At the HSE06 level, BaCoCm2O5 (Immm) shows a calculated energy band gap of 3.1 eV. At the HSE06 level, tetragonal InAg$_2$BS$_4$ (I-4) shows a calculated energy band gap of 2.1 eV. At the PBEsol level, the (10-11) face of rhombohedral lithium tin arsenide LiSnAs (R-3m) (14.4 Å thick layer) shows a calculated energy band gap of 0.4 eV. According to HSE06, Ti4Te5S (C2/m) has a calculated energy band gap of 0.0 eV. According to HSE06, cubic Cu-Ga compound Cu$_7$Ga (Fm-3m) has a calculated energy band gap of 0.0 eV. At the HSE06 level, a configurationally random alloy of HfSTe (P-3m1) shows a calculated energy band gap of 0.6 eV. According to WC, HgMoO4 (C2/c) (-1.2% biaxial strain in the (100) plane) has a calculated energy band gap of 2.2 eV. According to HISS, Fr2MoOCl5 (I4mm) has a calculated energy band gap of 3.7 eV. According to HSE06, monoclinic C$_6$H$_2$CdN$_2$O$_4$ (P2$_1$/c) has a calculated energy band gap of 3.6 eV. According to HSE06, Pm3Sm5N8 (R-3m) (remark: 4f levels left out) has a calculated energy band gap of 0.6 eV. At the HSE06 level, orthorhombic AlGaNP (P222$_1$) (remark: doubtful) shows a calculated energy band gap of 0.3 eV. According to r2SCAN, ScMgZr2N (P4/mmm) has a calculated energy band gap of 0.0 eV.